Calculated properties

r²SCAN run on Co0.73Zr0.15B0.12 amorphous alloy (remark: a learned potential made the glass; this method failed its lab check) finished: vibrational thermal conductivity at 300 K = 0.78 W/(m K)
r²SCAN run on Fe0.56Ta0.1Si0.16P0.18 amorphous alloy (remark: a learned potential made the glass; this method failed its lab check) finished: vibrational thermal conductivity at 300 K = 0.66 W/(m K)
r²SCAN run on Fe0.61Ti0.09B0.07P0.23 amorphous alloy (remark: a learned potential made the glass; this method failed its lab check) finished: vibrational thermal conductivity at 300 K = 0.77 W/(m K)
r²SCAN run on Co0.59Fe0.31B0.1 amorphous alloy (remark: a learned potential made the glass; this method failed its lab check) finished: vibrational thermal conductivity at 300 K = 0.98 W/(m K)
r²SCAN run on amorphous Fe48P21Co17B14 (remark: a learned potential made the glass; this method failed its lab check) finished: vibrational thermal conductivity at 300 K = 0.81 W/(m K)